According to r²SCAN, F1 Ga1 Na1 O4 P1 (space group C2/c) has a unit cell volume (Z = 4) of 347.2 Å³.

According to r²SCAN+rVV10, As1 Fe1 Se2 Ti1 (space group Pm) has a conventional cell volume (Z = 4) of 378.6 Å³.

According to GGA-PBEsol, Bi1 Cd1 Tl3 (space group P2_1/m) has a unit cell volume (10 atoms) of 279.1 Å³ and a volume per atom of 27.91 Å³.

According to PET-OMat-S+D3(BJ) (machine-learned potential), Rh2O3 (space group R-3c) has a unit-cell volume (hexagonal axes, Z = 6) of 318.9 Å³.

According to PET-OMat-S (machine-learned potential), Ba4SeS3 (space group Pm-3m) has a cell volume of 276.8 Å³ and a number of formula units Z of 1.

According to r²SCAN+rVV10, C7H6N4S (space group P-1) has a conventional cell volume (Z = 2) of 377.6 Å³.

At the r²SCAN+rVV10 level, Cu1 In1 S3 Sr1 (space group Cmcm) shows a cell volume of 491.5 Å³ and a number of formula units Z of 4.

According to r²SCAN+rVV10, Cl6 Sn2 Tl1 (space group C2/m) has a volume of the unit cell of 555.7 Å³ and a number of formula units Z of 2.

At the Stillinger-Weber (force field) level, Hg2 Se4 Te1 Zn3 (space group R3m) shows a unit cell volume (hexagonal axes) of 778.3 Å³ and a number of formula units Z of 3.

According to MACE-MPA-0 (machine-learned potential), In1 Mn5 Ti3 (space group Imm2) has a unit-cell volume (Z = 2) of 246.6 Å³.

According to GGA-PBEsol, H4 Li1 Na3 S4 (space group P1) has a volume of the unit cell of 238.5 Å³ and a number of formula units Z of 1.

According to r²SCAN+rVV10, Ag2 Ba1 K1 Te4 (space group I4mm) has a volume of the unit cell of 490.9 Å³ and a number of formula units Z of 2.

At the DFT-LDA level, AuCu3-type TmIn3 shows a unit-cell volume (Z = 1) of 89.48 Å³.

According to r²SCAN+rVV10, Bi1 Na1 Sr1 (space group P-62m) has a unit cell volume of 296.8 Å³ and a number of atoms in the cell of 9.

According to EAM (force field), CoAg (space group Cmmm) has a unit cell volume of 57.20 Å³, a number of formula units Z of 2 and a volume per atom of 14.30 Å³.

At the PET-OMat-S (machine-learned potential) level, δ-Ni2Al3 shows a volume of the unit cell (5 atoms) of 69.02 Å³.

At the r²SCAN level, Ag3 S4 Si1 (space group I-42m) shows a conventional cell volume (16 atoms) of 347.4 Å³ and a volume per atom of 21.71 Å³.

At the r²SCAN+rVV10 level, BaPuO2(TeO3)2 (space group C2/m) shows a cell volume (24 atoms) of 400.8 Å³.

According to r²SCAN+U, WO(AsO4) (space group C2/c) has a cell volume V (Z = 4) of 366.8 Å³.

According to mBEEF, Ag1 Cl3 Na2 (space group I4/mmm) has a cell volume of 265.3 Å³, a number of formula units Z of 2 and a volume per atom of 22.11 Å³.

At the SevenNet-l3i5 (machine-learned potential) level, Co1 Pt3 Si4 Zr4 (space group Pm) shows a cell volume (12 atoms) of 194.5 Å³.

According to r²SCAN+rVV10, Au7 Pd1 (space group Fm-3m) has a cell volume V (Z = 4) of 540.2 Å³.

According to r²SCAN, Ag1 Ni4 Zn5 (space group P4/mmm) has a unit-cell volume of 124.3 Å³ and a number of formula units Z of 1.

At the r²SCAN+rVV10 level, Ge1 Mg1 Rb2 Te4 (space group C2/c) shows a unit cell volume of 2466 Å³ and a number of formula units Z of 8.